First-principles data

Q: What does r2SCAN meta-GGA give for ordered BaGa1.5Al0.5 in Cm, monoclinic?
A: The unit cell volume is 312.6 Å³, the number of atoms in the cell is 12 and the volume per atom is 26.05 Å³.

Q: What does MACE-MPA-0 (machine-learned potential) give for rutile-type zirconium(IV) oxide?
A: The unit cell volume is 79.98 Å³ and the number of formula units Z is 2.

Task: estimate the r²SCAN+rVV10 result for Pb4CdTe5 in I4, tetragonal.
Answer: unit cell volume (20 atoms) 658.8 Å³

Task: estimate the r²SCAN+U result for Rb2KFeF5 in P-421m.
Answer: unit cell volume 655.9 Å³, number of atoms in the cell 36 and volume per atom 18.22 Å³

Task: estimate the PET-MAD-S 1.6 (machine-learned potential) result for In2Al5As7 in R3m, rhombohedral.
Answer: unit cell volume (hexagonal axes, Z = 3) 1026 Å³ and volume per atom 24.42 Å³

Q: What does PET-OMAD-S (machine-learned potential) give for Nb4VCrC2N4 in Cm?
A: The unit cell volume is 241.3 Å³ and the number of atoms in the cell is 24.

Q: What does PET-OMAD-S+D3(BJ) (machine-learned potential) give for ordered SbBiSe1.5Te1.5 in Cm, monoclinic?
A: The unit cell volume (20 atoms) is 562.1 Å³.

Task: estimate the optB88-vdW result for TaZn2 in Fd-3m, cubic.
Answer: unit cell volume (Z = 8) 357.3 Å³

Task: estimate the r²SCAN+rVV10 result for 2H graphite (carbon).
Answer: unit cell volume (4 atoms) 34.88 Å³

Task: estimate the PET-OMAD-S (machine-learned potential) result for In3GaAlSb5 in Imm2.
Answer: unit cell volume 643.7 Å³ and number of formula units Z 2

Q: What does MACE-MPA-0 (machine-learned potential) give for Cu4OS in P-43m, cubic?
A: The unit cell volume (Z = 1) is 99.12 Å³ and the volume per atom is 16.52 Å³.

Task: estimate the r2SCAN meta-GGA result for TiReSi4 in P6222, hexagonal.
Answer: unit cell volume 237.8 Å³, number of atoms in the cell 18 and volume per atom 13.21 Å³

Task: estimate the PBE+rVV10L result for Hf2CrN3 in P-3m1, trigonal.
Answer: unit cell volume 63.63 Å³, number of formula units Z 1 and volume per atom 10.61 Å³

Q: What does DFT (PBEsol) give for ZrGeSi in F222, orthorhombic?
A: The unit cell volume is 405.9 Å³ and the number of atoms in the cell is 24.

Task: estimate the DFT-LDA result for PbZnBiCl in P-6m2, hexagonal.
Answer: unit cell volume 207.9 Å³, number of formula units Z 2 and volume per atom 25.99 Å³

Q: What does SevenNet-l3i5 (machine-learned potential) give for Ru2IrNiSi8 in R3m?
A: The unit cell volume (hexagonal axes, 36 atoms) is 530.3 Å³ and the volume per atom is 14.73 Å³.